Computed values

Rb2MnBr4 [I4/mmm, #139] / r2SCAN+U+rVV10 / energy of formation: -1.69 eV per atom
KRh(CN)2 [Amm2, #38] / r²SCAN / energy of formation: -0.24 eV per atom
FeSbS [P21/c, #14] / r²SCAN / energy of formation: -0.25 eV per atom
CsK2P [Fm-3m, #225] / PET-MAD-S 1.6+D3(BJ) (machine-learned potential) / energy of formation: -0.36 eV per atom